We ran HSE06 on the cadmium zinc beryllium telluride CdZn2BeTe4 [#115] (carriers: both) and found that its electron mass in HSE06, in the lightest direction is 0.15 mₑ, its electron mass in HSE06, in the heaviest direction is 0.17 mₑ, its assured density-of-states mass of the electrons in HSE06 is 0.14 mₑ, its complexity factor of the electrons in HSE06 is 0.9, its assured complexity factor of the electrons in HSE06 is 0.9 and its least vertical distance from the electrons' band to the next, near its edge, in HSE06 is 0.23 eV.